DFT results

Formula; Theory; Remark; Sheet density [10¹²/cm²]; Mean barrier height [eV]; Least buckling of a nitride plane [Å]; Depth of the electron gas [Å]; Subband splitting [eV]
TiC on nitride planes Al·Al·Al·Al·Al·Al·Al·Al·Al·Al on GaN at −2% strain, In in channel plane 2; LDA; planes in order from the GaN; 7.33; 2.47; 0.58; 3.53; 1.02